Computed values

Formula & Space group & Case & measured & Theory & Remark & Specific surface energy [J m-2] \\
\hline
Hg3AsS4Cl & P63mc & (10-13) surface & - & r2SCAN+rVV10 & - & 0.4 \\
Pr2Sn3Bi & Amm2 & (001) surface & - & r²SCAN & - & 0.8 \\
As4HgMgSn2 & I-4 & (114) facet & - & r2SCAN+rVV10 & - & 0.7 \\
AgAuPdSn & F-43m & (110) facet, 18.4 Å thick layer & - & BEEF-vdW & doubtful: it includes the strain energy of another functional's geometry & 0.6 \\
KDySe4 & P4/nbm & (111) surface & - & r2SCAN+rVV10 & - & 0.6 \\
Br4KTl & P2_12_12_1 & (100) facet & - & r2SCAN+rVV10 & - & 0.2 \\
SSe3Zn4 & R3m & (11-20) facet & - & r²SCAN & - & 0.4 \\
Ag3Co3Cu & R3m & (11-20) facet, 6.7 Å thick layer & - & r²SCAN & - & 1.3 \\
Ho3O6Sc & R-3 & (21-34) facet & - & r2SCAN+rVV10 & - & 1.6 \\
ZrNb2MoAs4 & Pm & (011) surface & - & r²SCAN & - & 1.4 \\
Ni6Si2B & P-62m & (10-10) surface, no spin & - & r²SCAN & - & 2.3 \\
Ga2RhRu & Fm-3m & (100) facet, a half-occupied layer of Ga termination above RuRh & - & r²SCAN & - & 2.3 \\
CoSF & P2/m & (110) surface, ending in F over S & - & r²SCAN & - & 0.6 \\
Ba3Ag3In & Cmcm & (001) surface & - & r²SCAN & - & 0.5 \\
CaTiN2 & I-42d & (112) surface & - & r²SCAN & - & 1.8 \\
cubic La2O3 & - & (110) facet & - & r²SCAN & - & 0.9 \\
Sr2P4O12·6H2O & P-1 & (100) surface & - & r2SCAN+rVV10 & - & 0.5 \\
Be2MgN6Ti4 & R3m & (01-18) facet & - & r²SCAN & - & 1.7 \\
Cr2CuS4 & Fd-3m & (210) facet & - & r²SCAN & - & 0.9 \\
BrCe3S8Si2 & C2/c & (110) facet, a half-occupied layer of Br termination above Ce & - & r²SCAN & - & 0.4 \\
GaNbOs2 & Fm-3m & (110) facet & - & r²SCAN & - & 2.6 \\
Al13Ge2Zr5 & I-4 & (101) facet & - & r²SCAN & - & 1.5 \\
Ag3AsSe3 & R3c & (10-11) facet & - & r²SCAN & - & 0.2 \\
B1 CHf & - & (110) facet, a half-occupied layer of CHf termination above CHf & CHf (phase not stated): mean surface energy 2.13 J/m² (1723 K, multiphase equilibrium) & r²SCAN & - & 2.9 \\
AgCo2O4 & P2/m & (102) surface & - & r²SCAN & - & 0.8 \\
CNb & P6_3/mmc & (10-10) facet & CNb (Fm-3m): mean surface energy 2.35 J/m² & r²SCAN & - & 2.1 \\
Be4FeNb & F-43m & (100) facet & - & r²SCAN & - & 2.7 \\
CMgN2 & R-3m & (01-12) facet, N termination above MgC & - & r²SCAN & - & 0.6 \\
monoclinic GeP & - & (20-1) facet & - & r2SCAN+rVV10 & - & 0.2 \\
B3 BeS & - & (110) facet & - & r2SCAN+rVV10 & - & 0.9 \\
As2O6Pb & P-31m & (0001) facet & - & r²SCAN & may be polar & 1.8 \\
Ge2Ti & P6_222 & (0001) facet & - & r²SCAN & - & 1.6 \\